{"compound": "Hf4IrPt3", "space_group": "Pmm2", "method": "r2SCAN", "elastic stiffness C44 [GPa]": 76.9, "elastic stiffness C55 [GPa]": 17.4, "elastic stiffness C66 [GPa]": 106}
{"compound": "Ga2Te5", "space_group": "Cc", "method": "r2SCAN+rVV10 and r2SCAN", "elastic stiffness C44 [GPa]": 11.3, "elastic stiffness C55 [GPa]": 7.1, "elastic stiffness C66 [GPa]": 17.9, "elastic stiffness C15 [GPa]": 0.1, "elastic stiffness C25 [GPa]": 0.1, "elastic stiffness C35 [GPa]": 0.2}
{"compound": "Bi3AuO6", "space_group": "P2/m", "method": "r2SCAN", "elastic stiffness C46 [GPa]": -0.2}
{"compound": "Hg2ZnSe3", "space_group": "Cc", "method": "r2SCAN+rVV10", "elastic stiffness C44 [GPa]": 14.9, "elastic stiffness C55 [GPa]": 14.5, "elastic stiffness C66 [GPa]": 20.0, "elastic stiffness C15 [GPa]": 7.5, "elastic stiffness C25 [GPa]": -7.2, "elastic stiffness C35 [GPa]": 0.3}
{"compound": "CrB-type PrGa", "method": "r2SCAN", "elastic stiffness C44 [GPa]": 16.8, "elastic stiffness C55 [GPa]": 48.8, "elastic stiffness C66 [GPa]": 24.7}
{"compound": "Ca2MnAlO6", "space_group": "P2_1/c", "method": "r2SCAN+U", "elastic stiffness C11 [GPa]": 320, "elastic stiffness C12 [GPa]": 126, "elastic stiffness C13 [GPa]": 126, "elastic stiffness C22 [GPa]": 308, "elastic stiffness C23 [GPa]": 115, "elastic stiffness C33 [GPa]": 322}
{"compound": "Rh6CuZn", "space_group": "C2/m", "method": "r2SCAN", "elastic stiffness C46 [GPa]": 1.8}
{"compound": "K2Sn2Se5", "space_group": "C2/c", "method": "r2SCAN+rVV10", "elastic stiffness C46 [GPa]": -0.3}
{"compound": "CaMn2I6", "space_group": "P-31m", "method": "r2SCAN+U+rVV10", "elastic stiffness C11 [GPa]": 43.5, "elastic stiffness C12 [GPa]": 13.4, "elastic stiffness C13 [GPa]": 6.8, "elastic stiffness C33 [GPa]": 21.4, "elastic stiffness C44 [GPa]": 4.9, "elastic stiffness C15 [GPa]": 1.8}
{"compound": "BaBi2SnS6", "space_group": "R3", "method": "r2SCAN+rVV10", "elastic stiffness C15 [GPa]": 5.5}
{"compound": "La6YTe8", "space_group": "Fm-3m", "method": "r2SCAN+rVV10", "elastic stiffness C11 [GPa]": 132, "elastic stiffness C12 [GPa]": 11.7, "elastic stiffness C44 [GPa]": 13.8}
{"compound": "FeSi4P4", "space_group": "P1", "method": "r2SCAN", "elastic stiffness C44 [GPa]": 96.7, "elastic stiffness C55 [GPa]": 123, "elastic stiffness C66 [GPa]": 117, "elastic stiffness C14 [GPa]": -7.0, "elastic stiffness C15 [GPa]": 4.6, "elastic stiffness C16 [GPa]": 7.4}
{"compound": "Hf2Pt9Ag", "space_group": "P4/mmm", "method": "r2SCAN", "elastic stiffness C11 [GPa]": 318, "elastic stiffness C12 [GPa]": 193, "elastic stiffness C13 [GPa]": 192, "elastic stiffness C33 [GPa]": 316, "elastic stiffness C44 [GPa]": 105, "elastic stiffness C66 [GPa]": 111}
{"compound": "CeCoIn5", "space_group": "P4/mmm", "method": "r2SCAN", "elastic stiffness C11 [GPa]": 120, "elastic stiffness C12 [GPa]": 27.0, "elastic stiffness C13 [GPa]": 42.7, "elastic stiffness C33 [GPa]": 127, "elastic stiffness C44 [GPa]": 37.9, "elastic stiffness C66 [GPa]": 43.6}
{"compound": "Ba2CuZnFe2F14", "space_group": "C2/c", "method": "r2SCAN+U", "elastic stiffness C44 [GPa]": 19.2, "elastic stiffness C55 [GPa]": 25.8, "elastic stiffness C66 [GPa]": 17.0, "elastic stiffness C15 [GPa]": -3.1, "elastic stiffness C25 [GPa]": 0.1, "elastic stiffness C35 [GPa]": 8.4}
{"compound": "Ti4MoC4", "space_group": "I4/m", "method": "r2SCAN", "elastic stiffness C16 [GPa]": 13.0}